Computed values

CaB₉N (space group No. 166)
functional: DFT (r2SCAN)
boron 2p occupation number per atom: 2.2
DOS-weighted average of E − E_VBM over occupied B 2p states: -4.74 eV
nitrogen 2p occupation number per atom: 4.2
DOS-weighted average of E − E_VBM over occupied N 2p states: -5.13 eV

Cs₂HgPuBr₆ (space group No. 59)
functional: r2SCAN+U
cesium 5p occupation number per atom: 6.0
DOS-weighted average of E − E_VBM over occupied Cs 5p states: -7.64 eV
mercury 5d occupation number per atom: 10
DOS-weighted average of E − E_VBM over occupied Hg 5d states: -4.15 eV
plutonium 6d occupation number per atom: 2.3
plutonium 5f occupation number per atom: 4.9

CsRb₂Pa₃S₈ (space group No. 8)
functional: r2SCAN+rVV10
cesium 5p occupation number per atom: 6.0
Cs 5p-band center vs. EF (occupied states): -9.49 eV
rubidium 4p occupation number per atom: 6.0
Rb 4p-band center vs. EF (occupied states): -12.01 eV
protactinium 6d occupation number per atom: 2.5
protactinium 5f occupation number per atom: 1.7

GeAsS (space group Pnna)
functional: r2SCAN+rVV10
germanium 4s occupation number per atom: 1.3
DOS-weighted average of E − E_VBM over occupied Ge 4s states: -9.03 eV
germanium 4p occupation number per atom: 2.3
arsenic 4s occupation number per atom: 1.7
DOS-weighted average of E − E_VBM over occupied As 4s states: -9.75 eV
arsenic 4p occupation number per atom: 3.3

Sr6P3F (space group Cmc21)
functional: r2SCAN+rVV10
phosphorus 3p occupation number per atom: 4.9
P 3p-band center vs. EF (occupied states): -2.54 eV
fluorine 2p occupation number per atom: 5.8
F 2p-band center vs. EF (occupied states): -7.84 eV

SrGaSn (space group P3m1)
functional: DFT (r2SCAN)
gallium 4s occupation number per atom: 1.3
Ga 4s-band center vs. EF (occupied states): -6.67 eV
gallium 4p occupation number per atom: 2.5
Ga 4p-band center vs. EF (occupied states): -2.73 eV
tin 5s occupation number per atom: 1.3
Sn 5s-band center vs. EF (occupied states): -7.81 eV

Fe₂CoRh₈ (space group No. 12)
functional: DFT (r2SCAN)
iron 3d occupation number per atom: 6.4
Fe 3d-band center vs. EF (occupied states): -3.60 eV
cobalt 3d occupation number per atom: 7.6
Co 3d-band center vs. EF (occupied states): -2.84 eV
rhodium 4d occupation number per atom: 8.2
Rh 4d-band center vs. EF (occupied states): -2.99 eV

VMnAs2 (space group Pnnm)
functional: DFT (r2SCAN)
arsenic 4p occupation number per atom: 3.9
As 4p-band center vs. EF (occupied states): -3.55 eV

Ti₂FeNiIr₂In₂ (space group No. 115)
functional: DFT (r2SCAN)
titanium 3d occupation number per atom: 2.8
Ti 3d-band center vs. EF (occupied states): -2.30 eV
iron 3d occupation number per atom: 6.8
Fe 3d-band center vs. EF (occupied states): -2.09 eV
nickel 3d occupation number per atom: 8.9
Ni 3d-band center vs. EF (occupied states): -1.86 eV

TaCo2Pd (space group P4/mmm)
functional: DFT (r2SCAN)
tantalum 5d occupation number per atom: 4.0
Ta 5d-band center vs. EF (occupied states): -3.57 eV
cobalt 3d occupation number per atom: 7.9
Co 3d-band center vs. EF (occupied states): -2.11 eV
palladium 4d occupation number per atom: 9.1
Pd 4d-band center vs. EF (occupied states): -4.56 eV

LaBe₁₃ (space group No. 226)
functional: DFT (r2SCAN)
lanthanum 5d occupation number per atom: 2.2
La 5d-band center vs. EF (occupied states): -2.50 eV
lanthanum 4f occupation number per atom: 0.1
La 4f-band center vs. EF (occupied states): -2.04 eV

K₃Y₂AcSe₆ (space group No. 12)
functional: r2SCAN+rVV10
selenium 4p occupation number per atom: 4.9
DOS-weighted average of E − E_VBM over occupied Se 4p states: -1.30 eV